Computed values

Formula & Space group & experiment & Functional & Refractive index & Birefringence \\
\hline
wurtzite CdTe & P63mc & CdTe (F-43m): refractive index 2.67 (below the gap) & r2SCAN, of the electrons alone, at long wavelengths & 2.703 & 0.019 \\
RbNaMg2F6 & Pmm2 & - & r2SCAN, of the electrons alone, at long wavelengths & 1.418 & 0.005 \\
LaNbO4 & I41/a & LaNbO4 (fergusonite, C2/c): refractive index 2.094 (single crystal, middle principal value) & r2SCAN, of the electrons alone, at long wavelengths & 2.080 & 0.049 \\
BaB2O3F2 & P31m, no. 157 & - & r2SCAN, of the electrons alone, at long wavelengths & 1.651 & 0.003 \\
B4 MgS & - & MgS (B1, Fm-3m): refractive index 2.271 (at 589 nm) & r2SCAN, of the electrons alone, at long wavelengths & 1.938 & 0.023 \\
K3CO3F & R3m, no. 160 & - & r2SCAN, of the electrons alone, at long wavelengths & 1.485 & 0.082 \\
ordered NaBa0.75Sr0.25H3 & Pm, no. 6 & - & r2SCAN, of the electrons alone, at long wavelengths & 1.894 & 0.025 \\
ordered Ba0.5Ca0.5HfO3 & P4_2mc, no. 105 & - & PBEsol, of the electrons alone, at long wavelengths & 2.152 & 0.009 \\
Zr2ScNaN4 & R-3m, no. 166 & - & r2SCAN, of the electrons alone, at long wavelengths & 2.763 & 0.664 \\
Cr3Sc2O12 & Pbcn, no. 60 & - & r2SCAN, of the electrons alone, at long wavelengths & 1.904 & 0.047 \\
hexagonal MgCsCl3 & P6_3/mmc, no. 194 & - & r2SCAN, of the electrons alone, at long wavelengths & 1.615 & 0.012 \\
NdTiTaO6 & Pna21 & - & r2SCAN, of the electrons alone, at long wavelengths & 2.274 & 0.141 \\
B2O3 & P3_2, no. 145 & B2O3 (amorphous): refractive index 1.48 (glass); B2O3 (hexagonal, P3121): size of the birefringence 0.033 & r2SCAN, of the electrons alone, at long wavelengths & 1.716 & 0.007 \\
Na2MgGeO4 & Pc & - & r2SCAN, of the electrons alone, at long wavelengths & 1.610 & 0.013 \\
Na3Sm2B3O9 & Amm2, no. 38 & - & r2SCAN, of the electrons alone, at long wavelengths & 1.733 & 0.032 \\
Na2PtCl4 & P4/m & - & r2SCAN, of the electrons alone, at long wavelengths & 1.705 & 0.123 \\
Zr3Y2O9 & P-1, no. 2 & - & r2SCAN, of the electrons alone, at long wavelengths & 2.123 & 0.042 \\
NbBa2TlO6 & R-3, no. 148 & - & HSE06, of the electrons alone, at long wavelengths & 2.168 & 0.011 \\
elpasolite LuKCs2F6 & - & - & r2SCAN, of the electrons alone, at long wavelengths & 1.471 & 0.000 \\
ordered W0.5Mo0.5O3 & Pc, no. 7 & - & r2SCAN, of the electrons alone, at long wavelengths & 2.329 & 0.349 \\
AlNaS2 & I4/mcm, no. 140 & - & PBEsol, of the electrons alone, at long wavelengths & 2.205 & 0.159 \\
ZrSn2S6 & P-3m1 & - & r2SCAN, of the electrons alone, at long wavelengths & 2.574 & 0.714 \\
Bi2Ba2O2Se3 & C2/m, no. 12 & - & r2SCAN, of the electrons alone, at long wavelengths & 2.816 & 1.037 \\
Sc2WO6 & Pnma & - & r2SCAN, of the electrons alone, at long wavelengths & 2.217 & 0.064 \\
Ba2K4Sb2O & I4/mmm, no. 139 & - & r2SCAN, of the electrons alone, at long wavelengths & 2.506 & 0.120 \\
cubic perovskite CsCdF3 & Pm-3m & - & r2SCAN, of the electrons alone, at long wavelengths & 1.584 & 0.000 \\
BaSrZr2O6 & Pmc21 & - & r2SCAN, of the electrons alone, at long wavelengths & 2.091 & 0.012 \\
NaMoO6As & Pca2_1, no. 29 & - & r2SCAN, of the electrons alone, at long wavelengths & 1.819 & 0.186 \\
ScCa2AsO6 & R-3, no. 148 & - & r2SCAN, of the electrons alone, at long wavelengths & 2.001 & 0.027 \\
LuCs2F5 & I-4m2, no. 119 & - & r2SCAN, of the electrons alone, at long wavelengths & 1.456 & 0.004 \\
BiErO3 & R3c, no. 161 & - & r2SCAN, of the electrons alone, at long wavelengths & 2.218 & 0.034 \\
TaNaO3 & R3m, no. 160 & - & r2SCAN, of the electrons alone & 2.133 & 0.016 \\